Calculated properties

Task: estimate the r²SCAN+rVV10 result for MgCu$_2$SbSe$_4$ in I$\bar{4}$2m.
Answer: field gradient Vzz (Cu) -1.01 ×10²¹ V/m², field gradient's asymmetry (Cu) 0.00, quadrupole coupling size (Cu) 5.35 MHz, highest NQR line (Cu) 2.68 MHz, field gradient Vzz (Mg) -0.48 ×10²¹ V/m² and field gradient's asymmetry (Mg) 0.00

Task: estimate the r²SCAN result for Au$_3$PdSr$_2$Ge$_4$ in P$\bar{4}$m2.
Answer: field gradient Vzz (Sr) 1.31 ×10²¹ V/m², field gradient's asymmetry (Sr) 0.13, quadrupole coupling size (Sr) 9.65 MHz, highest NQR line (Sr) 1.61 MHz, field gradient Vzz (Pd) 2.70 ×10²¹ V/m² and field gradient's asymmetry (Pd) 0.00

Task: estimate the r²SCAN result for TiZnLa$_2$O$_6$ in R$\bar{3}$.
Answer: field gradient Vzz (O) -1.69 ×10²¹ V/m², field gradient's asymmetry (O) 0.94, quadrupole coupling size (O) 1.05 MHz and highest NQR line (O) 0.280 MHz

Task: estimate the r²SCAN result for Hg$_6$Ba in Pnma.
Answer: field gradient Vzz (Ba) 3.71 ×10²¹ V/m², field gradient's asymmetry (Ba) 0.36, quadrupole coupling size (Ba) 21.2 MHz and highest NQR line (Ba) 10.8 MHz

Q: What does r²SCAN+U give for CaCrO$_5$P in C2/c?
A: The field gradient Vzz (Ca) is -6.18 ×10²¹ V/m², the field gradient's asymmetry (Ca) is 0.94, the quadrupole coupling size (Ca) is 6.09 MHz, the highest NQR line (Ca) is 1.18 MHz, the field gradient Vzz (Cr) is -16.3 ×10²¹ V/m² and the field gradient's asymmetry (Cr) is 0.03.

Task: estimate the r²SCAN result for BiLiRb$_2$F$_6$ in Fm$\bar{3}$m.
Answer: field gradient Vzz (Rb) 0.00 ×10²¹ V/m², field gradient Vzz (Li) 0.00 ×10²¹ V/m², field gradient Vzz (Bi) 0.00 ×10²¹ V/m², field gradient Vzz (F) 4.80 ×10²¹ V/m² and field gradient's asymmetry (F) 0.00

Q: What does r²SCAN give for Zr3Ni2CuAl3 in P-62m?
A: The field gradient Vzz (Al) is -1.07 ×10²¹ V/m², the field gradient's asymmetry (Al) is 0.83, the quadrupole coupling size (Al) is 3.79 MHz and the highest NQR line (Al) is 1.03 MHz.

Q: What does r²SCAN give for MgSi(BO3)2 in R-3?
A: The field gradient Vzz (Mg) is -0.82 ×10²¹ V/m², the field gradient's asymmetry (Mg) is 0.00, the quadrupole coupling size (Mg) is 3.96 MHz, the highest NQR line (Mg) is 1.19 MHz, the field gradient Vzz (Si) is -0.087 ×10²¹ V/m² and the field gradient's asymmetry (Si) is 0.00.

Task: estimate the r²SCAN result for SnGaZn$_2$Sr in I4mm.
Answer: field gradient Vzz (Sr) 2.12 ×10²¹ V/m², field gradient's asymmetry (Sr) 0.00, quadrupole coupling size (Sr) 15.6 MHz, highest NQR line (Sr) 2.60 MHz, field gradient Vzz (Zn) -2.96 ×10²¹ V/m² and field gradient's asymmetry (Zn) 0.47

Task: estimate the r²SCAN result for Ga$_2$Ni$_2$Y in I4/mmm.
Answer: field gradient Vzz (Y) 7.17 ×10²¹ V/m², field gradient's asymmetry (Y) 0.00, field gradient Vzz (Ni) 0.08 ×10²¹ V/m², field gradient's asymmetry (Ni) 0.00, quadrupole coupling size (Ni) 0.317 MHz and highest NQR line (Ni) 0.159 MHz

Q: What does r²SCAN give for Rb$_2$Se$_2$O$_7$ in C2/c?
A: The field gradient Vzz (Rb) is 2.75 ×10²¹ V/m², the field gradient's asymmetry (Rb) is 0.79, the quadrupole coupling size (Rb) is 8.86 MHz, the highest NQR line (Rb) is 4.87 MHz, the field gradient Vzz (Se) is 15.2 ×10²¹ V/m² and the field gradient's asymmetry (Se) is 0.10.

Q: What does r²SCAN give for La2MgCu2 in P4/mbm?
A: The field gradient Vzz (La) is 4.79 ×10²¹ V/m², the field gradient's asymmetry (La) is 0.24, the quadrupole coupling size (La) is 23.9 MHz, the highest NQR line (La) is 5.09 MHz, the field gradient Vzz (Mg) is 0.65 ×10²¹ V/m² and the field gradient's asymmetry (Mg) is 0.00.

Q: What does r²SCAN+U give for PuMnCa$_2$O$_6$ in R$\bar{3}$?
A: The field gradient Vzz (Ca) is 3.33 ×10²¹ V/m², the field gradient's asymmetry (Ca) is 0.00, the quadrupole coupling size (Ca) is 3.29 MHz, the highest NQR line (Ca) is 0.705 MHz, the field gradient Vzz (Mn) is -0.104 ×10²¹ V/m² and the field gradient's asymmetry (Mn) is 0.00.

Q: What does r²SCAN give for Fe$_2$SrGe$_2$ in C2/m?
A: The field gradient Vzz (Sr) is -2.04 ×10²¹ V/m², the field gradient's asymmetry (Sr) is 0.12, the quadrupole coupling size (Sr) is 15.1 MHz, the highest NQR line (Sr) is 2.51 MHz, the field gradient Vzz (Fe) is -1.37 ×10²¹ V/m² and the field gradient's asymmetry (Fe) is 0.82.

Task: estimate the r²SCAN result for Y$_6$BaSi$_3$B$_6$O$_{24}$F$_2$ in P3m1.
Answer: field gradient Vzz (Ba) 12.5 ×10²¹ V/m², field gradient's asymmetry (Ba) 0.00, quadrupole coupling size (Ba) 71.2 MHz, highest NQR line (Ba) 35.6 MHz, field gradient Vzz (Si) 2.47 ×10²¹ V/m² and field gradient's asymmetry (Si) 0.67

Q: What does r²SCAN give for GaY$_4$Si$_3$ in Pmm2?
A: The field gradient Vzz (Ga) is -4.62 ×10²¹ V/m², the field gradient's asymmetry (Ga) is 0.73, the quadrupole coupling size (Ga) is 19.1 MHz and the highest NQR line (Ga) is 10.4 MHz.